| crystal | space group | system | theory | result | expt. |
|---|---|---|---|---|---|
| Na2TiO3 | Cmc2_1, orthorhombic | - | r2SCAN meta-GGA | volume per atom 14 Å3/atom | - |
| CaY2Ni2 | P6_3/mmc, hexagonal | - | r2SCAN+rVV10 | heat of formation -0.2 eV atom⁻¹ | - |
| molybdenum trifluoride (MoF3) | R-3c, rhombohedral | - | r2SCAN meta-GGA | ρ_calc 4.51 g/cm³; ΔE vs. competing phases -148 meV per atom | density = 4.64 g/cm³ (hexagonal, 298 K) |
| PdS | P63/mmc | on the lattice of NiS | DFT (PBE) | mean density of states in a window of roughly ±0.2 eV centred on EF 0.391 states/eV per atom; mean magnitude of the group velocity on the Fermi surface 4.520 10⁵ m/s | - |
| LiAu3 | P63/mmc | - | r2SCAN meta-GGA | r2SCAN square-wire resistivity ρ (w = 8 nm, T = 300 K) 13.2 μΩ cm | - |
| CaNi2Si2 | I4/mmm, tetragonal | - | r2SCAN meta-GGA | heat of formation -0.7 eV atom⁻¹ | - |
| Mn2O(AsO4) | C2/c, monoclinic | - | r2SCAN+U | ρ_calc 4.43 g/cm³; ΔE vs. competing phases 34 meV per atom | - |
| Zn2Si2BN5 | C2, monoclinic | - | r2SCAN meta-GGA | ρ_calc 4.83 g/cm³; ΔE vs. competing phases 153 meV per atom; energy of cohesion 5.14 eV atom⁻¹ | - |